Calculated properties

| formula | space group | functional | result |
|---|---|---|---|
| Cs<sub>2</sub>CaGeBr<sub>6</sub> | Fm-3m, #225 | r2SCAN+rVV10 | highest NQR line (Br) 65.5 MHz |
| K2YNpO6 | Fm-3m | r2SCAN | highest NQR line (O) 0.567 MHz |
| double perovskite Ca<sub>2</sub>TiSiO<sub>6</sub> | - | r2SCAN | highest NQR line (O) 0.923 MHz |